First-principles data

compound & symmetry & functional & result \\
\hline
F1 Mo1 Na3 O4 & No. 62 & r²SCAN & Mo–O nearest-neighbor distance 1.76 Å; Na–F nearest-neighbor distance 2.22 Å \\
Ge2 O1 Sc4 & No. 139 & r²SCAN & Sc–O nearest-neighbor distance 2.08 Å; Sc–Ge nearest-neighbor distance 2.78 Å \\
C$_{12}$H$_{9}$BrClN$_{3}$O$_{3}$ & No. 9 & r²SCAN+rVV10 & C–Br nearest-neighbor distance 1.84 Å \\
As2 K1 Mn1 O7 & No. 2 & r²SCAN+U & As–O nearest-neighbor distance 1.64 Å; Mn–O nearest-neighbor distance 1.92 Å; K–O nearest-neighbor distance 2.74 Å \\
Bi1 Br6 Cs2 Na1 & No. 14 & r²SCAN+rVV10 & Bi–Br nearest-neighbor distance 2.85 Å; Na–Br nearest-neighbor distance 2.87 Å; Cs–Br nearest-neighbor distance 3.65 Å \\
S1 Se2 Sr6 Te3 & No. 12 & r²SCAN+rVV10 & Sr–S nearest-neighbor distance 3.09 Å; Sr–Se nearest-neighbor distance 3.14 Å; Sr–Te nearest-neighbor distance 3.27 Å \\
Cu1 Ga3 Nb2 & No. 194 & r²SCAN & Cu–Ga nearest-neighbor distance 2.49 Å; Ga–Ga nearest-neighbor distance 2.49 Å; Nb–Nb nearest-neighbor distance 2.89 Å \\
Li3 Pa3 Se8 Zr1 & No. 166 & r²SCAN & Zr–Se nearest-neighbor distance 2.76 Å; Li–Se nearest-neighbor distance 2.78 Å; Pa–Se nearest-neighbor distance 2.89 Å \\
Cl7 In1 K2 Sn2 & No. 44 & r²SCAN+rVV10 & Sn–Cl nearest-neighbor distance 2.49 Å; K–Cl nearest-neighbor distance 3.00 Å; In–Cl nearest-neighbor distance 3.13 Å \\
Ca2 O4 Zr1 & No. 55 & r²SCAN & Zr–O nearest-neighbor distance 2.07 Å; Ca–O nearest-neighbor distance 2.35 Å \\
H10 N2 O6 P2 & No. 56 & r²SCAN+rVV10 & N–H nearest-neighbor distance 1.02 Å; H–O nearest-neighbor distance 1.03 Å; P–O nearest-neighbor distance 1.51 Å \\
Ba2 Ir1 O5 & No. 62 & r²SCAN & Ir–O nearest-neighbor distance 1.87 Å; Ba–O nearest-neighbor distance 2.69 Å \\
Si3 Y5 & No. 140 & r²SCAN & Si–Si nearest-neighbor distance 2.67 Å; Y–Si nearest-neighbor distance 2.93 Å \\
Sr2ZnUO6 & P21/c & r²SCAN & U–O nearest-neighbor distance 2.08 Å; Zn–O nearest-neighbor distance 2.11 Å; Sr–O nearest-neighbor distance 2.52 Å \\
Bi2 Mg1 P2 Pt7 & No. 139 & r²SCAN & Pt–P nearest-neighbor distance 2.29 Å; Mg–Pt nearest-neighbor distance 2.79 Å; Pt–Bi nearest-neighbor distance 2.83 Å \\
Cr1 Sc2 Si2 & No. 12 & r²SCAN & Si–Si nearest-neighbor distance 2.39 Å; Cr–Si nearest-neighbor distance 2.41 Å; Sc–Si nearest-neighbor distance 2.77 Å \\
Co6 Ga5 Ta1 & No. 65 & r²SCAN & Co–Ga nearest-neighbor distance 2.49 Å; Ta–Co nearest-neighbor distance 2.53 Å \\
TiNiRuZn & Pmmm & r²SCAN & Ni–Zn nearest-neighbor distance 2.53 Å; Ti–Ru nearest-neighbor distance 2.53 Å \\
Al1 Au1 Ga1 Nb1 & No. 47 & r²SCAN & Au–Al nearest-neighbor distance 2.77 Å; Nb–Ga nearest-neighbor distance 2.77 Å \\
C9H7AgBF4N7 & P21/m & r²SCAN+rVV10 & C–H nearest-neighbor distance 1.08 Å; C–N nearest-neighbor distance 1.32 Å; N–N nearest-neighbor distance 1.36 Å; B–F nearest-neighbor distance 1.39 Å; Ag–N nearest-neighbor distance 2.29 Å \\
VPdB & Cmcm & r²SCAN & B–B nearest-neighbor distance 1.73 Å; V–B nearest-neighbor distance 2.23 Å; Pd–B nearest-neighbor distance 2.30 Å \\
Ba3 Lu2 O5 Se1 & No. 123 & r²SCAN & Lu–O nearest-neighbor distance 2.07 Å; Ba–O nearest-neighbor distance 2.71 Å; Ba–Se nearest-neighbor distance 3.54 Å \\
C6H4Br2S & P21/c & r²SCAN+rVV10 & C–H nearest-neighbor distance 1.08 Å; C–C nearest-neighbor distance 1.34 Å; C–S nearest-neighbor distance 1.71 Å; C–Br nearest-neighbor distance 1.88 Å \\
C3 Mn2 Y2 & No. 12 & r²SCAN & Mn–C nearest-neighbor distance 1.83 Å; Y–C nearest-neighbor distance 2.44 Å \\